We ran DFT-LDA on MnZnPBr (R3m) (remark: another spin order may be lower) and found that its net magnetic moment is 4.83 μB/formula unit.

When Th<sub>3</sub>O<sub>2</sub>Te<sub>3</sub>Cl<sub>2</sub> (No. 11) is calculated with r2SCAN+rVV10, the net magnetic moment is 0.00 μB/formula unit.

When CrV<sub>3</sub>O<sub>6</sub> (No. 5) is calculated with r2SCAN meta-GGA, the net magnetic moment is 0.00 μB/formula unit.

We ran r2SCAN+U on InFeF<sub>6</sub> (No. 148) and found that its net magnetic moment is 0.00 μB/formula unit.

We ran r2SCAN+rVV10 on Sn<sub>2</sub>MnZnN<sub>4</sub> (No. 82) and found that its net magnetic moment is 0.00 μB/formula unit.

We ran r2SCAN meta-GGA on Ag<sub>2</sub>ZrY<sub>3</sub> (No. 123) and found that its net magnetic moment is 0.00 μB/formula unit.

When VLaO<sub>3</sub> (No. 74) is calculated with HSE06 hybrid DFT, the net magnetic moment is 0.00 μB/formula unit.

When Ni2CoMoO6 (Pc) is calculated with r2SCAN+U, the net magnetic moment is 0.00 μB/formula unit.

When MnAg<sub>2</sub>GeTe<sub>4</sub> (No. 82) is calculated with r2SCAN meta-GGA, the net magnetic moment is 0.00 μB/formula unit.

When half-Heusler PtDySb is calculated with DFT (PBEsol) (remark: other calculations of this phase find no net moment), the net magnetic moment is 4.89 μB/formula unit.

We ran r2SCAN+rVV10 on Na<sub>2</sub>BrCl<sub>5</sub> (No. 12) and found that its net magnetic moment is 0.00 μB/formula unit.

When Co21B6Sn2 (Fm-3m) is calculated with r2SCAN meta-GGA, the net magnetic moment is 26.13 μB/formula unit.